Within r2SCAN+rVV10, BaPtBi$_3$ (Pmn2$_1$) is found to have an E above hull of 76 meV/atom, an E$_{coh}$ per atom of 3.75 eV/atom, a Fermi-level density of states of 0.45 per eV per atom, an unrenormalized Sommerfeld coefficient γ$_0$ of 5.25 mJ/(mol K²), a mass density of 10.34 g/cm^3 and an energy of formation including the spin-orbit interaction of -0.517 eV/atom. ScPd$_9$Bi$_2$ (P4/mmm) was studied in r²SCAN, where its E above hull equals 11 meV/atom, its E$_{coh}$ per atom equals 4.24 eV/atom, its Fermi-level density of states equals 0.36 per eV per atom, its unrenormalized Sommerfeld coefficient γ$_0$ equals 10.3 mJ/(mol K²), its mass density equals 11.78 g/cm^3 and its energy of formation including the spin-orbit interaction equals -0.408 eV/atom. Within r²SCAN, Sc3Ru2RhSn3 (P-62m) is found to have an E above hull of 74 meV/atom, an E$_{coh}$ per atom of 5.10 eV/atom, a Fermi-level density of states of 0.80 per eV per atom, an unrenormalized Sommerfeld coefficient γ$_0$ of 17.01 mJ/(mol K²), a mass density of 7.89 g/cm^3 and an energy of formation including the spin-orbit interaction of -0.664 eV/atom. Within r2SCAN+rVV10, Sr3BiS4 (I4/mmm) is found to have an E above hull of 94 meV/atom, an E$_{coh}$ per atom of 4.46 eV/atom, a Fermi-level density of states of 0.12 per eV per atom, an unrenormalized Sommerfeld coefficient γ$_0$ of 2.24 mJ/(mol K²), a mass density of 4.63 g/cm^3 and an energy of formation including the spin-orbit interaction of -1.892 eV/atom. Within r²SCAN, YbYAgS3 (C2/m) is found to have an E above hull of 75 meV/atom, an E$_{coh}$ per atom of 4.79 eV/atom, a Fermi-level density of states of 0.41 per eV per atom, an unrenormalized Sommerfeld coefficient γ$_0$ of 5.76 mJ/(mol K²), a mass density of 5.98 g/cm^3 and an energy of formation including the spin-orbit interaction of -1.801 eV/atom. CaNi$_4$Si$_6$ (I$\bar{4}$2m) was studied in r²SCAN, where its E above hull equals 143 meV/atom, its E$_{coh}$ per atom equals 4.79 eV/atom, its Fermi-level density of states equals 0.32 per eV per atom, its unrenormalized Sommerfeld coefficient γ$_0$ equals 8.2 mJ/(mol K²) and its mass density equals 4.77 g/cm^3. Ta2Nb4C3S3 (C2/c) was studied in r²SCAN, where its E above hull equals 62 meV/atom, its E$_{coh}$ per atom equals 7.02 eV/atom, its Fermi-level density of states equals 0.43 per eV per atom, its unrenormalized Sommerfeld coefficient γ$_0$ equals 12.1 mJ/(mol K²), its mass density equals 8.70 g/cm^3 and its energy of formation including the spin-orbit interaction equals -0.905 eV/atom. AcMgTlH (P4/nmm) was studied in r²SCAN, where its E above hull equals 0.0 meV/atom, its E$_{coh}$ per atom equals 2.92 eV/atom, its Fermi-level density of states equals 0.39 per eV per atom, its unrenormalized Sommerfeld coefficient γ$_0$ equals 3.72 mJ/(mol K²), its mass density equals 8.16 g/cm^3 and its energy of formation including the spin-orbit interaction equals -0.547 eV/atom. Within r²SCAN, LaY$_4$Al (P4/mmm) is found to have an E above hull of 34 meV/atom, an E$_{coh}$ per atom of 4.14 eV/atom, a Fermi-level density of states of 0.69 per eV per atom, an unrenormalized Sommerfeld coefficient γ$_0$ of 9.72 mJ/(mol K²) and a mass density of 4.64 g/cm^3. Mo$_5$Cr$_3$ (Cmmm) was studied in r²SCAN, where its E above hull equals 157 meV/atom, its E$_{coh}$ per atom equals 4.67 eV/atom, its Fermi-level density of states equals 0.53 per eV per atom, its unrenormalized Sommerfeld coefficient γ$_0$ equals 10.00 mJ/(mol K²) and its mass density equals 9.26 g/cm^3. Within r²SCAN, ZrAuAl (P$\bar{6}$m2) is found to have an E above hull of 8 meV/atom, an E$_{coh}$ per atom of 4.92 eV/atom, a Fermi-level density of states of 0.49 per eV per atom, an unrenormalized Sommerfeld coefficient γ$_0$ of 3.48 mJ/(mol K²), a mass density of 9.45 g/cm^3 and an energy of formation including the spin-orbit interaction of -0.713 eV/atom. Within r²SCAN, monoclinic Y4GaPS2 (P2/m, No. 10) is found to have an E above hull of 58 meV/atom, an E$_{coh}$ per atom of 5.36 eV/atom, a Fermi-level density of states of 0.20 per eV per atom, an unrenormalized Sommerfeld coefficient γ$_0$ of 3.84 mJ/(mol K²) and a mass density of 4.73 g/cm^3. LaIrGa$_2$Al$_4$ (P4/mmm) was studied in r²SCAN, where its E above hull equals 0.0 meV/atom, its E$_{coh}$ per atom equals 4.63 eV/atom, its Fermi-level density of states equals 0.29 per eV per atom, its unrenormalized Sommerfeld coefficient γ$_0$ equals 5.44 mJ/(mol K²), its mass density equals 6.40 g/cm^3 and its energy of formation including the spin-orbit interaction equals -0.741 eV/atom. Ti2MnPt (P4/mmm) was studied in r²SCAN, where its E above hull equals 21 meV/atom, its E$_{coh}$ per atom equals 5.18 eV/atom, its Fermi-level density of states equals 0.60 per eV per atom, its unrenormalized Sommerfeld coefficient γ$_0$ equals 5.68 mJ/(mol K²), its mass density equals 10.06 g/cm^3 and its energy of formation including the spin-orbit interaction equals -0.605 eV/atom. ReBe$_2$ (P6$_3$/mmc) was studied in r²SCAN, where its E above hull equals 0.0 meV/atom, its E$_{coh}$ per atom equals 5.45 eV/atom, its Fermi-level density of states equals 0.33 per eV per atom, its unrenormalized Sommerfeld coefficient γ$_0$ equals 2.31 mJ/(mol K²), its mass density equals 11.61 g/cm^3 and its energy of formation including the spin-orbit interaction equals -0.394 eV/atom. As measured, it has a density of 11.632 g/cm³ (X-ray density). Ta6C5 (P3112) was studied in r²SCAN, where its E above hull equals 0.0 meV/atom, its E$_{coh}$ per atom equals 8.52 eV/atom, its Fermi-level density of states equals 0.25 per eV per atom, its unrenormalized Sommerfeld coefficient γ$_0$ equals 6.5 mJ/(mol K²), its mass density equals 14.43 g/cm^3 and its energy of formation including the spin-orbit interaction equals -0.713 eV/atom. Within r²SCAN, LaInAl$_3$ (Imma) is found to have an E above hull of 16 meV/atom, an E$_{coh}$ per atom of 3.82 eV/atom, a Fermi-level density of states of 0.35 per eV per atom, an unrenormalized Sommerfeld coefficient γ$_0$ of 4.10 mJ/(mol K²) and a mass density of 5.00 g/cm^3. Within r²SCAN, Y$_3$Au$_4$Ge$_4$ (Immm) is found to have an E above hull of 32 meV/atom, an E$_{coh}$ per atom of 4.51 eV/atom, a Fermi-level density of states of 0.20 per eV per atom, an unrenormalized Sommerfeld coefficient γ$_0$ of 5.3 mJ/(mol K²), a mass density of 10.12 g/cm^3 and an energy of formation including the spin-orbit interaction of -0.747 eV/atom. IrPdZnSn (I$\bar{4}$m2) was studied in r²SCAN, where its E above hull equals 111 meV/atom, its E$_{coh}$ per atom equals 4.30 eV/atom, its Fermi-level density of states equals 0.31 per eV per atom, its unrenormalized Sommerfeld coefficient γ$_0$ equals 2.88 mJ/(mol K²), its mass density equals 12.89 g/cm^3 and its energy of formation including the spin-orbit interaction equals -0.298 eV/atom. Hf6PdSe2 (P-62m) was studied in r²SCAN, where its E above hull equals 156 meV/atom, its E$_{coh}$ per atom equals 5.89 eV/atom, its Fermi-level density of states equals 0.47 per eV per atom, its unrenormalized Sommerfeld coefficient γ$_0$ equals 9.90 mJ/(mol K²), its mass density equals 12.71 g/cm^3 and its energy of formation including the spin-orbit interaction equals -0.636 eV/atom. HfPd$_2$ (Cmcm) was studied in r²SCAN, where its E above hull equals 14 meV/atom, its E$_{coh}$ per atom equals 5.67 eV/atom, its Fermi-level density of states equals 0.42 per eV per atom, its unrenormalized Sommerfeld coefficient γ$_0$ equals 2.94 mJ/(mol K²), its mass density equals 12.96 g/cm^3 and its energy of formation including the spin-orbit interaction equals -0.812 eV/atom. Ti$_4$Mo$_3$ (Cm) was studied in r²SCAN, where its E above hull equals 31 meV/atom, its E$_{coh}$ per atom equals 5.16 eV/atom, its Fermi-level density of states equals 1.08 per eV per atom, its unrenormalized Sommerfeld coefficient γ$_0$ equals 17.85 mJ/(mol K²) and its mass density equals 7.04 g/cm^3. WCr2Rh9 (R3m) was studied in r²SCAN, where its E above hull equals 20 meV/atom, its E$_{coh}$ per atom equals 5.50 eV/atom, its Fermi-level density of states equals 0.87 per eV per atom, its unrenormalized Sommerfeld coefficient γ$_0$ equals 24.6 mJ/(mol K²), its mass density equals 12.22 g/cm^3 and its energy of formation including the spin-orbit interaction equals -0.173 eV/atom. Within r²SCAN, Ba$_6$Pd$_2$Pt (Pnnm) is found to have an E above hull of 5 meV/atom, an E$_{coh}$ per atom of 3.44 eV/atom, a Fermi-level density of states of 0.42 per eV per atom, an unrenormalized Sommerfeld coefficient γ$_0$ of 8.82 mJ/(mol K²), a mass density of 5.06 g/cm^3 and an energy of formation including the spin-orbit interaction of -0.519 eV/atom.